First-principles data

When electrons in CaSeO4 in Cmce is calculated with HSE06 + spin-orbit coupling, the Seebeck coefficient (1e+18 cm⁻³ doping, 600 K) is -505 μV/K, the Seebeck coefficient (1e+19 cm⁻³ doping, 600 K) is -310 μV/K and the Seebeck coefficient (1e+20 cm⁻³ doping, 600 K) is -134 μV/K.